Computed values

Within r2SCAN meta-GGA, interstitial sulfur in platinum zinc antimonide (Pt9Zn2Sb) (P4/mmm) (remark: with the framework broken) is found to have a binding energy of one added S atom of -2.05 eV.